Simulation summary

RbTl2VBr8 in P2/m
functional: r2SCAN+rVV10
net moment per formula unit: 0.00 μB

diindium tritelluride in Cm
functional: r2SCAN+rVV10
net moment per formula unit: 0.00 μB

Na3PuO4 in Cmmm
functional: r2SCAN+U
net moment per formula unit: 0.00 μB

Rb2CoP2O7 in Cc
functional: PBE+U
net moment per formula unit: 0.00 μB